Simulation summary

* TiSi2O6 [C2, no. 5], +1.5% biaxial strain in the (001) plane: PBE longest O–X distance (X = first-shell neighbor) 1.820 Å, lattice strain Δd/d0 of the (001) planes -0.560 %
* TaPt2Al [P4/mmm]: r2SCAN atomic volume 15.2 Å³ per atom
* LuFe2HfO6 [Pc, no. 7]: r2SCAN+U magnetic moment 0.00 Bohr magnetons per atom
* UON [R-3m, no. 166]: r2SCAN+rVV10 magnetic moment 0.33 Bohr magnetons per atom
* SrAuSb [P-6m2, no. 187]: PBEsol logarithmic average phonon frequency ω_log 8.2 meV, electron–phonon coupling constant times mean square phonon energy 26 meV²
* KV2F7 [I4/mmm, no. 139]: r2SCAN+U density 3.72 g/cm3, ΔE vs. competing phases 98 meV/atom
* TaMoN [R3m, no. 160]: PET-OMat-S (machine-learned potential) incompressibility 254 GPa
* KAuBi [P63/mmc]: HSE06 maximum atomic magnetic moment μ_max 0.12 μB, magnetisation μ0M 0.05 T
* Cd2ZnSi2O7 [P-421m, no. 113]: r2SCAN atomic volume 12.4 Å³ per atom
* RbVS2 [C2/c]: r2SCAN+rVV10 maximum atomic magnetic moment μ_max 1.40 μB, magnetisation μ0M 0.00 T, energetic preference for ferromagnetism over the lowest-lying alternative ordering -23 meV per magnetic atom
* TiSnS4 [P2/m, no. 10], ultrathin sheet, 2 layers: LDA cleavage energy Ecl 0.35 J m-2
* Ca3C3S [P21, no. 4]: r2SCAN atomic volume 17.1 Å³ per atom
* LaPbSn2 [P4/mmm, no. 123]: r2SCAN atomic volume 28.6 Å³ per atom
* AlCl3 (aluminium chloride) [C2/m, no. 12], ultrathin sheet, 3 layers: PBE+D3(BJ) cleavage energy Ecl 0.19 J m-2
* ScNi4Be8 [I4/mmm]: r2SCAN ΔEf -0.26 eV/atom
* CsN3 (cesium azide) [C2/m, no. 12]: r2SCAN high-frequency dielectric constant 2.74
* CaSi2 (calcium disilicide) [I4/mmm, no. 139]: PBEsol ΔEf 0.04 eV/atom; vs experiment: CaSi2 (R-3m): formation enthalpy = -151.04 kJ/mol
* ordered Mg0.5Zn0.5O [P-6m2, no. 187], -1% uniaxial strain along [1-100]: rigid-ion Morse (force field) strain energy 0.188 meV/atom, uniaxial stress σ (positive in tension) -0.530 GPa
* β-lithium nitride: rSCAN computed smallest valence-to-conduction band gap at the same k-point 2.720 eV
* ordered Sc0.5Ga0.5N [R3m, no. 160]: PET-OMat-S+D3(BJ) (machine-learned potential) ΔEf -1.11 eV/atom
* AgSbSe2 [R-3m]: HSE06 atomic volume 23.9 Å³ per atom
* AgPdCrF6 [P2/m, no. 10]: r2SCAN+U magnetic moment 0.00 Bohr magnetons per atom
* LiB2O3F [R3, no. 146]: r2SCAN density 2.05 g/cm3, ΔE vs. competing phases 7 meV/atom, atomization energy per atom 6.06 eV/atom
* InBP2 [R3m], on the lattice of GaBP2: PBE minimum optical phonon frequency ω_min at the Γ point (imaginary modes negative) -28.52 cm^-1
* AuInO2 [P63/mmc, no. 194]: revPBE (remark: doubtful) mean density of states in a window of roughly ±0.2 eV centred on EF 0.047 states/eV per atom
* NaBeP [Pnma, no. 62]: LAK density 2.39 g/cm3
* LuCuTe2 [P2/m, no. 10]: r2SCAN+rVV10 atomic volume 26.6 Å³ per atom
* Ti3RhIr2Bi3 [Imm2, no. 44]: r2SCAN+rVV10 density 11.49 g/cm3, ΔE vs. competing phases 54 meV/atom, atomization energy per atom 5.39 eV/atom
* WSiC2 [P-4m2, no. 115]: PBEsol ΔEf 0.45 eV/atom
* ordered Mg0.25Cd0.75O [Pm-3m, no. 221]: PBEsol ΔEf -1.43 eV/atom
* LiRaPo3 [Cmcm, no. 63]: r2SCAN+rVV10 ΔEf -0.99 eV/atom
* Zn(IO3)Cl [R3, no. 146]: HSE06 computed band gap Eg 5.58 eV